barium hafnium sulfide (BaHfS$_{3}$) (space group Pnma), (001) surface, terminated by 2 S, with S beneath, from the bulk band edges | r2SCAN | surface ionization potential (IP) 6.30 eV
tetragonal double perovskite Cs$_{2}$AgAuCl$_{6}$(100), 3.6 Å thick layer | LDA | surface ionization potential (IP) 5.89 eV
SrP$_{3}$(20$\bar{3}$) (space group C2/m), SrP$_{5}$-terminated, with SrP beneath, from the bulk band edges | HSE06 | surface ionization potential (IP) 4.23 eV
scandium(III) telluride (Sc$_{2}$Te$_{3}$) (space group Fddd), (001) surface | r2SCAN | surface ionization potential (IP) 5.21 eV
CaPdTeO6 (space group P-31c), (10-10) surface, ending in Pd (out of PdTe) over half a plane of O, half a plane of O, Te (out of PdTe) and Ca2O4, from the bulk band edges | r2SCAN | surface ionization potential (IP) 6.66 eV
Zn$_{3}$Ti$_{2}$O$_{7}$(110) (space group Cmc2$_{1}$) | r2SCAN | surface ionization potential (IP) 6.79 eV
CaMgF$_{4}$(010) (space group C2/c), 10.8 Å thick layer | LDA | surface ionization potential (IP) 9.63 eV
MgCdTe$_{2}$(010) (space group Pmc2$_{1}$), MgTe-terminated, with CdTe beneath, from the bulk band edges | HSE06 | surface ionization potential (IP) 6.06 eV
MgZn$_{3}$O$_{4}$(100) (space group Pmn2$_{1}$), Zn$_{2}$O$_{2}$-terminated, with MgZnO$_{2}$ beneath, from the bulk band edges | HSE06 | surface ionization potential (IP) 7.35 eV
nickel ultraphosphate (NiP$_{4}$O$_{11}$) (space group P2$_{1}$/c), (100) surface, O-terminated, with P beneath, from the bulk band edges | HSE06 | surface ionization potential (IP) 9.58 eV
Cs2KFeF6 (space group Fm-3m), (110) surface, ending in 2 F over Cs2KFeF2, from the bulk band edges | r2SCAN+U | surface ionization potential (IP) 7.25 eV
ScAsTe(100) (space group P4/nmm), 3.9 Å thick layer | HSE06 | surface ionization potential (IP) 5.46 eV
Na2PtC2 (space group P-3m1), (10-10) surface, ending in Na over PtC2, from the bulk band edges | HSE06 | surface ionization potential (IP) 3.38 eV
LaY$_{2}$TaO$_{7}$(110) (space group Cmcm), terminated by a half layer of O, with 2 O and Y beneath, from the bulk band edges | HSE06 | surface ionization potential (IP) 7.10 eV
CaAg$_{2}$F$_{4}$(241) (space group Cmmm), terminated by 2 F, with CaAg$_{2}$ beneath, from the bulk band edges | r2SCAN | surface ionization potential (IP) 6.12 eV
K2Na2HgAs2 (space group R-3m), (11-20) surface, 10.6 Å film | HSE06 | surface ionization potential (IP) 3.50 eV